DFT results

When Pr3Si2O7Cl3 [P2_1] (at 300 K) is calculated with r²SCAN, the a-axis κph within one 100 nm crystallite is 1.3 W/mK, the grain-interior phonon thermal conductivity parallel to b at 100 nm grain size is 0.99 W/mK and the grain-interior phonon thermal conductivity parallel to c at 100 nm grain size is 1.2 W/mK.
When CeH2CP2O6 [C2/m] (at 600 K) is calculated with r2SCAN+U, the grain-interior phonon thermal conductivity parallel to b at 100 nm grain size is 2.0 W/mK and the grain-interior phonon thermal conductivity parallel to c at 100 nm grain size is 2.1 W/mK.
When olivine-type NaErGeO4 (at 600 K) is calculated with r²SCAN, the a-axis κph within one 100 nm crystallite is 1.7 W/mK, the grain-interior phonon thermal conductivity parallel to b at 100 nm grain size is 2.5 W/mK and the grain-interior phonon thermal conductivity parallel to c at 100 nm grain size is 1.8 W/mK.
When MgMnSiO4 [Pnma] (at 600 K) is calculated with r2SCAN+U, the a-axis κph within one 100 nm crystallite is 1.7 W/mK, the grain-interior phonon thermal conductivity parallel to b at 100 nm grain size is 3.3 W/mK and the grain-interior phonon thermal conductivity parallel to c at 100 nm grain size is 3.5 W/mK.
When KCrSnS4 [Pm] (at 600 K) is calculated with r²SCAN, the a-axis κph within one 100 nm crystallite is 1.5 W/mK, the grain-interior phonon thermal conductivity parallel to b at 100 nm grain size is 2.1 W/mK and the grain-interior phonon thermal conductivity parallel to c at 100 nm grain size is 0.48 W/mK.
We ran r2SCAN+U on Ca2MnTiO6 [P2_1/c] (at 300 K) and found that its a-axis κph within one 100 nm crystallite is 5.0 W/mK, its grain-interior phonon thermal conductivity parallel to b at 100 nm grain size is 5.0 W/mK and its grain-interior phonon thermal conductivity parallel to c at 100 nm grain size is 5.2 W/mK.
We ran r²SCAN on BaGeV2O8 [P-3] (at 600 K) and found that its a-axis κph within one 100 nm crystallite is 1.7 W/mK, its grain-interior phonon thermal conductivity parallel to b at 100 nm grain size is 1.7 W/mK and its grain-interior phonon thermal conductivity parallel to c at 100 nm grain size is 0.99 W/mK.
When NiBr2 [R-3m] (at 600 K) is calculated with r2SCAN+U+rVV10, the a-axis κph within one 100 nm crystallite is 4.0 W/mK, the grain-interior phonon thermal conductivity parallel to b at 100 nm grain size is 4.0 W/mK and the grain-interior phonon thermal conductivity parallel to c at 100 nm grain size is 0.37 W/mK.
When K3Tb(PO4)2 [P21/m] (at 600 K) is calculated with r²SCAN, the a-axis κph within one 100 nm crystallite is 0.70 W/mK, the grain-interior phonon thermal conductivity parallel to b at 100 nm grain size is 0.98 W/mK and the grain-interior phonon thermal conductivity parallel to c at 100 nm grain size is 0.88 W/mK.
We ran r²SCAN on BaHfSi3O9 [P-6c2] (at 300 K) and found that its a-axis κph within one 100 nm crystallite is 1.6 W/mK, its grain-interior phonon thermal conductivity parallel to b at 100 nm grain size is 1.6 W/mK and its grain-interior phonon thermal conductivity parallel to c at 100 nm grain size is 2.6 W/mK.
We ran r²SCAN on HfH2S [R3m] (at 600 K) and found that its a-axis κph within one 100 nm crystallite is 8.1 W/mK, its grain-interior phonon thermal conductivity parallel to b at 100 nm grain size is 8.1 W/mK and its grain-interior phonon thermal conductivity parallel to c at 100 nm grain size is 6.4 W/mK.
When AuRhS2 [C2/c] (at 600 K) is calculated with r²SCAN, the a-axis κph within one 100 nm crystallite is 2.6 W/mK, the grain-interior phonon thermal conductivity parallel to b at 100 nm grain size is 4.7 W/mK and the grain-interior phonon thermal conductivity parallel to c at 100 nm grain size is 4.5 W/mK.
When ZnCoO3 [C2/c] (at 600 K) is calculated with r2SCAN+U, the a-axis κph within one 100 nm crystallite is 2.2 W/mK, the grain-interior phonon thermal conductivity parallel to b at 100 nm grain size is 3.5 W/mK and the grain-interior phonon thermal conductivity parallel to c at 100 nm grain size is 4.5 W/mK.
When Zn2GaO2N [Cmc2_1] (at 600 K) is calculated with r²SCAN, the a-axis κph within one 100 nm crystallite is 7.5 W/mK, the grain-interior phonon thermal conductivity parallel to b at 100 nm grain size is 8.4 W/mK and the grain-interior phonon thermal conductivity parallel to c at 100 nm grain size is 9.7 W/mK.
We ran r2SCAN+rVV10 on ZrOTe [P4/nmm] (at 300 K) and found that its a-axis κph within one 100 nm crystallite is 8.3 W/mK, its grain-interior phonon thermal conductivity parallel to b at 100 nm grain size is 8.3 W/mK and its grain-interior phonon thermal conductivity parallel to c at 100 nm grain size is 0.57 W/mK.
When DySCl [P2_1/c] (at 600 K) is calculated with r²SCAN, the a-axis κph within one 100 nm crystallite is 0.85 W/mK, the grain-interior phonon thermal conductivity parallel to b at 100 nm grain size is 1.3 W/mK and the grain-interior phonon thermal conductivity parallel to c at 100 nm grain size is 1.4 W/mK.